Co5Rh [Pmm2] by MACE-MPA-0 (machine-learned potential) → unit cell volume 139.3 Å³, number of atoms in the cell 12
hexagonal phosphorus(V) oxide by vdW-DF3-opt2 → unit cell volume (hexagonal axes, Z = 6) 1170 Å³
antifluorite Li2S [Fm-3m] by r2SCAN+rVV10 → unit cell volume 182.5 Å³, number of atoms in the cell 12
hcp copper by EAM (force field) → unit cell volume (2 atoms) 24.09 Å³
LiGeP [R3m] by PET-OMat-S (machine-learned potential) → unit cell volume (hexagonal axes) 168.8 Å³, number of atoms in the cell 9
SrPtIn [Pnma] by r2SCAN+rVV10 → unit cell volume 289.1 Å³, number of formula units Z 4
Rb2PdH4 [P42/mnm] by DFT-r2SCAN → unit cell volume 294.7 Å³, number of formula units Z 2
TaSiC2 [P3m1] by DFT-PBE → unit cell volume 50.23 Å³, number of formula units Z 1
KMn4NCl6 [Pm] by r2SCAN+U → unit cell volume 296.6 Å³, number of formula units Z 1
Ba7Bi3O2 [I4/mmm] by DFT-r2SCAN → unit cell volume 853.7 Å³, number of formula units Z 2
SrCa2Cu3O6 [Cmmm] by DFT-PBE → unit cell volume (24 atoms) 301.0 Å³, volume per atom 12.54 Å³
copper(I) aluminate (CuAlO2) [P3m1] by DFT-PBEsol → unit cell volume 43.76 Å³, number of atoms in the cell 4
KCuCl2 [I-42d] by DFT-HSE06 → unit cell volume 408.6 Å³, number of formula units Z 4
Li2Ni4AsP3 [Amm2] by DFT-PBEsol → unit cell volume 263.8 Å³, number of formula units Z 2, volume per atom 13.19 Å³
Fe2CoPd [P4/mmm] by MACE-MPA-0 (machine-learned potential) → unit cell volume 51.65 Å³, number of formula units Z 1
InAlO3 [R32] by revPBE → unit cell volume (hexagonal axes) 331.0 Å³, number of formula units Z 6
In3AlP4 [P3m1] by RPBE → unit cell volume 207.0 Å³, number of formula units Z 1, volume per atom 25.87 Å³
MoAgCu2 [Pmm2] by DFT-HSE06 → unit cell volume 57.20 Å³, number of atoms in the cell 4
Mg4RhZn [I4/mcm] by DFT-r2SCAN → unit cell volume (Z = 4) 457.4 Å³
Al2B3As3Sb2 [Imm2] by DFT-r2SCAN → unit cell volume 384.2 Å³, number of atoms in the cell 20
Ba3Ru2O7 [I4/mmm] by DFT-r2SCAN → unit cell volume (24 atoms) 345.1 Å³
Pb6HgZnS8 [P2/m] by optB88-vdW → unit cell volume 432.0 Å³, number of formula units Z 1
zincblende aluminum arsenide by PBE+D3(BJ) → unit cell volume (8 atoms) 183.3 Å³
InB4N5 [Imm2] by DFT (LDA) → unit cell volume (Z = 2) 142.8 Å³
U2Pd2Sn [P4/mbm] by DFT-PBEsol → unit cell volume (Z = 2) 210.6 Å³
Rb4Gd2MgHfO8 [Cmcm] by r2SCAN+rVV10 → unit cell volume (Z = 4) 1022 Å³
orthorhombic chromium monoboride by r2SCAN+rVV10 → unit cell volume (Z = 4) 65.36 Å³
GeAl2ZrO6 [P-3m1] by DFT-PBEsol → unit cell volume (10 atoms) 112.4 Å³
Ba2Zn2ClF7 [P2_1/m] by DFT-r2SCAN → unit cell volume (24 atoms) 379.4 Å³
SrPdNiZn [R3m] by MACE-MPA-0 (machine-learned potential) → unit cell volume (hexagonal axes, 12 atoms) 257.4 Å³
Mn2SeTe [P2/m] by PET-OMat-S (machine-learned potential) → unit cell volume (4 atoms) 89.15 Å³, volume per atom 22.29 Å³
Sb2Te5 [C2/m] by MACE-MPA-0+D3(BJ) (machine-learned potential) (remark: doubtful: it relaxed to a cell whose proportions differ from the given one's by over 8%) → unit cell volume 458.0 Å³, number of atoms in the cell 14